Computed values

- LiBaYS3 (Cmcm, #63): r²SCAN G-modulus 29.2 GPa, modulus of elasticity 74.0 GPa, Poisson ratio 0.27, density 3.84 g/cm3, bulk modulus of elasticity 51.9 GPa, elastic anisotropy index Aᵁ 1.2
- Ti3AuO (Cmcm, #63): r²SCAN volume-normalized absorption cross section of a small nanosphere in water (400–700 nm) 15 μm²/μm³, volume-normalized absorption cross section of a small nanosphere in water (700–1350 nm) 4.2 μm²/μm³
- Cu3SI (Pnma, #62), (0 1 0) surface plane, slab: large: the study of adsorption in HSE06 (starting from r2SCAN+rVV10's structures) CO adsorption energy (HSE06) -0.54 eV
- anti-Ruddlesden–Popper Ca4As2O (I4/mmm, #139): r²SCAN electron occupation of the 4s subshell per arsenic atom 1.8, VBM-referenced center of mass of the occupied As 4s partial DOS -9.38 eV, electron occupation of the 4p subshell per arsenic atom 5.0, VBM-referenced center of mass of the occupied As 4p partial DOS -1.28 eV, electron occupation of the 2p subshell per oxygen atom 5.4, VBM-referenced center of mass of the occupied O 2p partial DOS -3.74 eV
- YAgAs (P-6m2): PBEsol E_f -0.74 eV/atom
- YNiSb2 (P4/nmm, #129): r²SCAN density 7.28 g/cm3, formation energy with respect to competing phases 74 meV per atom, cohesive energy (E_coh) 4.21 eV/atom, electronic density of states at the Fermi level N(E_F) 0.56 per eV per atom
- Pb3S2Te (P-3m1), P3m1 order with 17% unlike pairs: HSE06 E_f -0.50 eV/atom
- BaBi2O(BO3)2 (P63/m): r2SCAN+rVV10 G-modulus 20 GPa, modulus of elasticity 55 GPa
- ordered AgIn0.5Ga0.5O2 (P-3m1, #164): MACE-MPA-0+D3(BJ) (machine-learned potential) incompressibility 120 GPa
- half-Heusler TbNiSb, (1 0 0) surface plane, top layer a half layer of Ni, then TbSb, from the bulk band edges: HSE06 (remark: 4f levels left out) valence band maximum below the vacuum level 3.76 eV
- CrMnGa (I4mm, #107): r²SCAN electron occupation of the 4p subshell per gallium atom 2.6, centroid of the occupied Ga 4p PDOS (E_F = 0) -3.70 eV
- Sc3Mn2Ga9 (Immm), neutral Ga vacancy, site 8l at 0 0.29 0.14, Ga-rich: r²SCAN E_f (unrelaxed) 1.52 eV, change in net magnetisation 0.2 μB
- RhPBr2 (P3m1, #156): r2SCAN+rVV10 G-modulus 19.2 GPa, modulus of elasticity 49.9 GPa, Poisson ratio 0.30, density 5.57 g/cm3, bulk modulus of elasticity 37.8 GPa, elastic anisotropy index Aᵁ 4.9
- 1L-MoTeSe/1L-ZrS2: r2SCAN+rVV10 E_b 15.8 meV/Å², interlayer separation 3.36 Å, interfacial dipole step ΔV -0.113 eV
- RbIO4 (I41/a): r2SCAN with HSE06 band edges (remark: only lower bounds) p-type limit of E_F − E_V 2.32 eV
- Zr2Pd3Au (P4mm): r²SCAN unscreened plasma frequency 3.99 eV, RMS Fermi velocity 5.99 ×10⁵ m/s, product of resistivity and mean free path 19.0 ×10⁻¹⁶ Ω m², smallest intraband plasma frequency 3.46 eV, max. plasma freq. 4.24 eV, ρλ product along the best axis 16.6 ×10⁻¹⁶ Ω m²